* WC/ZnO(0001̄) contact: r2SCAN with HSE06 band edges (remark: this method failed its lab check) electron barrier height 0.15 eV, hole barrier height 2.35 eV
* V₃Si/Si(111) contact, with Ga segregated at the interface: r2SCAN with HSE06 band edges (remark: this method failed its lab check) electron barrier height 0.47 eV, hole barrier height 0.65 eV
* monolayer MoSSe (S side down)/AuAl₂(111): r2SCAN+rVV10 with HSE06 band edges (remark: this method failed a lab check: a barrier's change between two contacts, against spectra) electron barrier height 0.385 eV, hole barrier height 1.562 eV
* Ta₂Si/Si(100) contact, with La segregated at the interface: r2SCAN with HSE06 band edges (remark: this method failed its lab check) electron barrier height 0.21 eV, hole barrier height 0.91 eV
* Li/GaN(0001̄) contact: r2SCAN with HSE06 band edges (remark: this method failed its lab check) electron barrier height 0.88 eV, hole barrier height 2.27 eV
* ScNiSi/InGaAs₂(001) contact: r2SCAN with HSE06 band edges (remark: this method failed its lab check) electron barrier height -0.19 eV, hole barrier height 0.71 eV
* orthorhombic Pd₂B(101) contact on TiO₂(101) [I4₁/amd]: r2SCAN+rVV10 with HSE06 band edges (remark: this method failed a lab check: a barrier's change between two metals on one substrate) electron barrier height 0.20 eV, hole barrier height 3.39 eV
* Fm-3m ZrB12(110) on Fd-3m Gd2Sn2O7(110): r2SCAN+rVV10 with HSE06 band edges (remark: this method failed a lab check: a barrier's change between two metals on one substrate; 4f levels left out) electron barrier height 2.42 eV, hole barrier height 2.13 eV
* TiGe₂/CdS(101̄0) contact: r2SCAN with HSE06 band edges (remark: this method failed a lab check: a barrier's change between two contacts on one III–V crystal; this method failed a lab check: a barrier's change between two nitrides or other such compounds on Si or Ge) electron barrier height 0.23 eV, hole barrier height 1.94 eV
* Pt-for-Co substitution at the CoSi₂/Si₀.₅Ge₀.₅ interface, CoSi₂(001) ∥ Si₀.₅Ge₀.₅(001), 1.62×10¹⁴ cm⁻²: r2SCAN (remark: an idealized interface; this method failed its lab check) n-type Schottky barrier height 0.28 eV, barrier height for hole injection from the contact 0.32 eV
* cubic MgPd(110) contact on rhombohedral NdAlO₃(101̄4): r2SCAN+rVV10 with HSE06 band edges (remark: this method failed a lab check: a barrier's change between two metals on one substrate; 4f levels left out) electron barrier height 1.50 eV, hole barrier height 4.17 eV
* cubic Laves phase ZrW₂(111) contact on α-Mg₃Sb₂(0001): r2SCAN+rVV10 with HSE06 band edges (remark: this method failed a lab check: a barrier's change between two metals on one substrate) electron barrier height -0.03 eV, hole barrier height 0.55 eV
* Ga(010) on Si-terminated La₂SiO₅(010) (X1 oxyorthosilicate structure): r2SCAN+rVV10 with HSE06 band edges electron barrier height 2.14 eV
* WC-type MoP(0001) contact on rhombohedral Fe₂O₃(0001): r2SCAN+rVV10 with HSE06 band edges (remark: this method failed a lab check: a barrier's change between two metals on one substrate) electron barrier height 1.02 eV, hole barrier height 2.42 eV
* Ni(001) on Sr-ended SrHfO3(101) (orthorhombic perovskite structure): r2SCAN+rVV10 with HSE06 band edges electron barrier height 2.58 eV
* C₄₉-TiSi₂/Si(110) contact, with Au segregated at the interface: r2SCAN with HSE06 band edges (remark: this method failed its lab check) electron barrier height 0.71 eV, hole barrier height 0.41 eV
* Mg/CdTe(001) contact: r2SCAN with HSE06 band edges (remark: this method failed a lab check: a barrier's change between two contacts on one III–V crystal; this method failed a lab check: a barrier's change between two nitrides or other such compounds on Si or Ge) electron barrier height -0.24 eV, hole barrier height 1.49 eV [measured: Mg on CdTe: Schottky barrier for electrons = 0.4 eV (low-resistivity n-type)]
* amorphous Ta0.6Si0.4O2.3 on GaN: r2SCAN with hybrid band edges (remark: a learned potential made the glass; this method failed a lab check: barrier for electrons) conduction-band offset ΔEc (insulator relative to the semiconductor) 1.82 eV
* amorphous Al₂Hf₂O₇–InAs interface: r2SCAN with hybrid band edges (remark: a learned potential made the glass; this method failed its lab check) conduction-band offset ΔEc (insulator relative to the semiconductor) 3.629 eV, valence-band offset ΔEv (barrier for holes) 2.777 eV
* WSi2 on InP(001): r2SCAN with HSE06 band edges (remark: this method failed a lab check: a barrier's change between two contacts on one III–V crystal; this method failed a lab check: a barrier's change between two nitrides or other such compounds on Si or Ge) electron barrier height 0.379 eV, hole barrier height 0.958 eV
* Mo₂C/Ga₂AsSb(001) contact: r2SCAN with HSE06 band edges (remark: this method failed a lab check: a barrier's change between two contacts on one III–V crystal; this method failed a lab check: a barrier's change between two nitrides or other such compounds on Si or Ge) electron barrier height 0.18 eV, hole barrier height 0.24 eV
* Mo/GaN(0001̄) contact: r2SCAN with HSE06 band edges (remark: this method failed its lab check) electron barrier height 1.89 eV, hole barrier height 1.26 eV
* rock-salt InTe(110) contact on tetragonal ZnF₂(110), coincidence cell 2: r2SCAN+rVV10 with HSE06 band edges (remark: this method failed a lab check: a barrier's change between two metals on one substrate) electron barrier height 1.24 eV, hole barrier height 4.92 eV
* hexagonal V₂AlC(0001) contact on orthorhombic GeSe(100): r2SCAN+rVV10 with HSE06 band edges (remark: this method failed a lab check: a barrier's change between two metals on one substrate) electron barrier height 0.0595 eV, hole barrier height 1.27 eV